Within r²SCAN, Mg2In5 in P4/mbm is found to have a V/N of 24.4 Å3/atom. BaWTeO5F2 in P21/c, monoclinic was studied in r²SCAN, where its elastic modulus c44 equals 42.4 GPa, its elastic modulus c55 equals 21.8 GPa, its elastic modulus c66 equals 21.2 GPa, its elastic modulus c15 equals 1.9 GPa, its elastic modulus c25 equals -0.6 GPa and its elastic modulus c35 equals -18.2 GPa. amorphous Ta50La31Hf19 oxide was studied in r2SCAN+rVV10 (remark: a learned potential made the glass; this method failed its lab check; its conductivities tend to be low), where its thermal conductivity at 600 K from Allen-Feldman theory equals 0.801 W/m·K. 1T-PtSe2 in P-3m1 (+2.25% biaxial strain in the (0001) plane) was studied in LDA, where its calculated energy band gap equals 0.00 eV. Experimentally, PtSe2 (1T, P-3m1) has a band gap of 0.62 eV (film, bilayer, scanning tunneling spectroscopy). Within r²SCAN, ScHf4Ru5 in P4/mmm, tetragonal is found to have a Vzz(Sc) of -0.22 ×10²¹ V/m², an electric field gradient asymmetry η at the scandium nucleus of 0.00, an unsigned quadrupole coupling constant (QCC) of Sc of 1.18 MHz and a frequency of the uppermost Sc NQR line of 0.253 MHz. Within r²SCAN, AsP2O7 in P1, triclinic is found to have an elastic modulus c44 of 45.0 GPa, an elastic modulus c55 of 57.6 GPa, an elastic modulus c66 of 30.7 GPa, an elastic modulus c14 of -0.1 GPa, an elastic modulus c15 of -1.8 GPa and an elastic modulus c16 of 18.0 GPa. Within r2SCAN+rVV10, C12H12FeN10O2 in P21/c is found to have an effective electron mass at 8° to the [10−1] direction of 2.8 mₑ, an effective electron mass at 15° to the [101] direction of 9.6 mₑ and an electron effective mass me* along the b direction of 13 mₑ. Within GGA-PBEsol, BaLaPt4 in F-43m, cubic is found to have a lowest zone-center optical phonon frequency (negative if imaginary) of 71.47 cm⁻¹, an electron-phonon coupling constant λ of 0.659 and an electronic MFP λe (T = 300 K) of 4.185 nm. A chlorine-for-oxygen substitution (Cl_O) in rhombohedral alite (tricalcium silicate) (site at 0 0 0.83, multiplicity 3, Wyckoff letter a) was studied in r2SCAN with HSE06 band edges (remark: further charges may be stable; The perfect crystal gains by a distortion that a defect or a carrier set off in another calculation, so it is probably unstable at 0 K, and these numbers are for the undistorted form), where its charge-state transition level (0/+1) referenced to the VBM equals 4.75 eV and its donor ionization energy (0/+1) equals 0.07 eV. Sr2CmNbO6 in P21/c, monoclinic was studied in r²SCAN, where its splitting between the top valence band and the next same-spin band equals 0.00 eV. Within r2SCAN+U, Na2Li3FeO4 in Pnnm, orthorhombic (temperature: 300 K) is found to have a lattice thermal conductivity (κl) along [100] of 2.6 W/m·K, a LTC along the b-axis of 2.4 W/m·K and a κL,c of 2.9 W/m·K. LiMoO2 in R-3m, rhombohedral (temperature: 300 K) was studied in r2SCAN+U, where its Λ_median of heat-carrying phonons equals 7.2 nm, its median vg (heat carriers) equals 3.4 km/s and its median phonon scattering time for heat-carrying modes equals 2.0 ps. Electrons in IrSb2 in P21/c, monoclinic was studied in HSE06 + SOC, where its highest power factor normalised by the relaxation time at room temperature equals 26 ×10¹⁰ W/(m K² s), its highest power factor normalised by the relaxation time at 600 K equals 57 ×10¹⁰ W/(m K² s) and its highest power factor normalised by the relaxation time at 900 K equals 80 ×10¹⁰ W/(m K² s). Within r²SCAN, CrZr2S4 in C2/m, monoclinic is found to have an incompressibility of 69 GPa. Within r²SCAN, Bi2InS4 in Pbam, orthorhombic is found to have an unsigned quadrupole coupling constant (QCC) of In of 26.5 MHz and a frequency of the uppermost In NQR line of 4.42 MHz. FeCo3Pt in P21/m, monoclinic (+1.5% (001) biaxial strain) was studied in GGA-PBEsol, where its unit-cell edge length a equals 5.761 Å, its lattice parameter b equals 3.651 Å, its c-axis lattice parameter equals 5.622 Å, its calculated density equals 12.01 g/cc, its avg. NN distance rNN equals 2.437 Å and its shortest Co nearest-neighbour distance equals 2.402 Å.